First-principles data

Ba2VNiO6 [P4/mmm, no. 123] / PET-OMat-S (machine-learned potential) / cell volume V 131.1 Å³ / number of atoms in the cell 10
Li7Ag2Ta15O44 [R3, no. 146] / r²SCANh / cell volume V (hexagonal axes, 204 atoms) 2419 Å³ / volume per atom 11.86 Å³
4H-silicon carbide / PBEsol / cell volume V (8 atoms) 82.67 Å³
chalcopyrite copper gallium telluride / PET-MAD-S 1.6 (machine-learned potential) / cell volume V (Z = 4) 438.8 Å³
lithium thiogallate [R3m, no. 160] / PBE / cell volume V (hexagonal axes) 246.3 Å³ / number of formula units Z 3
MgS4 [C2, no. 5] / r²SCAN+rVV10 / cell volume V 229.0 Å³ / number of formula units Z 2
Ti3MoSiB7 [Cmcm, no. 63] / r²SCAN / cell volume V (Z = 4) 436.8 Å³
SnSiF6 [P1, no. 1] / r²SCAN / cell volume V 108.6 Å³ / number of formula units Z 1
Ba4PdPt3 [Pmm2, no. 25] / r²SCAN / cell volume V (8 atoms) 238.3 Å³
LiIn [Pm-3m, no. 221] / PET-OMat-S (machine-learned potential) / cell volume V (2 atoms) 39.52 Å³
Hg3S2Se [P63mc, no. 186] / Stillinger-Weber (force field) / cell volume V (Z = 2) 312.9 Å³
ZrN [Immm] / PET-OMAD-S (machine-learned potential) / cell volume V (Z = 2) 47.11 Å³
Na2Si9P2 [P-4m2, no. 115] / r²SCAN+rVV10 / cell volume V (13 atoms) 256.1 Å³
BaAgAuF6 [C2, no. 5] / r²SCAN / cell volume V (18 atoms) 311.0 Å³ / volume per atom 17.28 Å³
InGaAlAs3 [P3m1, no. 156] / r²SCAN / cell volume V 147.8 Å³ / number of atoms in the cell 6 / volume per atom 24.64 Å³
CaSc2Ni3 [P4/mmm] / HSE06 / cell volume V (6 atoms) 103.0 Å³
U3ScSb5 [P63/mcm, no. 193] / r²SCAN+rVV10 / cell volume V 467.1 Å³ / number of formula units Z 2 / volume per atom 25.95 Å³
MgIrZn2 [P4/mmm, no. 123] / vdW-DF-cx / cell volume V (4 atoms) 57.83 Å³ / volume per atom 14.46 Å³
Al4N3As [Pmm2] / PET-OMAD-S (machine-learned potential) / cell volume V 101.4 Å³ / number of formula units Z 1 / volume per atom 12.67 Å³
rocksalt mercury selenide [Fm-3m, no. 225] / HSE03 / cell volume V 188.7 Å³ / number of atoms in the cell 8 / volume per atom 23.59 Å³
Ta2NbCN2 [P3m1, no. 156] / PET-OMAD-S (machine-learned potential) / cell volume V (6 atoms) 65.15 Å³
ZnCdS2 [P4/mmm, no. 123] / SevenNet-0 (machine-learned potential) / cell volume V 75.73 Å³ / number of formula units Z 1
Zr2GeTe [P63/mmc, no. 194] / r²SCAN+rVV10 / cell volume V (Z = 2) 187.1 Å³
TlAlZr2O6 [Amm2, no. 38] / PBEsol / cell volume V 355.4 Å³ / number of atoms in the cell 20
Ca2Cu2BiSb [P-4m2, no. 115] / SevenNet-0 (machine-learned potential) / cell volume V 292.0 Å³ / number of atoms in the cell 12
α′-NaV2O5 / LDA / cell volume V 178.9 Å³ / number of atoms in the cell 16
MnPtTe2 [P-3m1] / MACE-MPA-0 (machine-learned potential) / cell volume V (Z = 1) 91.52 Å³
Rh3Pt4 [Immm, no. 71] / r²SCAN / cell volume V (14 atoms) 205.2 Å³
CsRbAg6Te2S2 [Cm, no. 8] / HSE06 / cell volume V (24 atoms) 869.4 Å³
Cs4Au2AsP [Amm2] / PBEsol / cell volume V (16 atoms) 550.8 Å³ / volume per atom 34.43 Å³
VNbC2 [I41/amd] / r²SCAN / cell volume V 163.0 Å³ / number of formula units Z 4
Tl3HoEr2Te6 [C2/m, no. 12] / r²SCAN+rVV10 / cell volume V (Z = 2) 804.5 Å³ / volume per atom 33.52 Å³